Calculated properties

r2SCAN+SOC run on HfTa2TiN2 (Pm) finished: cell volume V = 80.55 Å³, number of atoms in the cell = 6
DFT-r2SCAN run on Rb3K2IrO6 (C2/m) finished: cell volume V (Z = 2) = 426.5 Å³
r2SCANh run on PbHgS (P2₁/m) finished: cell volume V = 184.5 Å³, number of atoms in the cell = 6, volume per atom = 30.75 Å³
GFN1-xTB (tight binding) run on 15R-SiC finished: cell volume V (hexagonal axes, Z = 15) = 338.7 Å³
PET-MAD-S 1.6 (machine-learned potential) run on pyrite-type ZnSe₂ (Pa3̄) finished: cell volume V (Z = 4) = 250.0 Å³, volume per atom = 20.83 Å³
r2SCAN+D3(BJ) run on Zr₄N₄At₃Br (Fmm2) finished: cell volume V (Z = 4) = 1185 Å³, volume per atom = 24.69 Å³
r2SCAN+rVV10 run on CaHg₃Se₄ (P4̄3m) finished: cell volume V (8 atoms) = 243.4 Å³
DFT-r2SCAN run on Tl₂Ti₃O₇ (P2₁/m) finished: cell volume V = 351.1 Å³, number of atoms in the cell = 24
DFT-PBE run on TiS (P6₃/mmc) finished: cell volume V (4 atoms) = 59.46 Å³
r2SCAN+D4 run on Rh₃Al₄ (R3̄m) finished: cell volume V (hexagonal axes) = 303.7 Å³, number of atoms in the cell = 21
DFT-HSE06 run on BaMgMo2O8 (P-3m1) finished: cell volume V = 202.8 Å³, number of formula units Z = 1, volume per atom = 16.90 Å³
r2SCAN+rVV10 run on Tl₂HfF₆ (C2/c) finished: cell volume V (36 atoms) = 552.6 Å³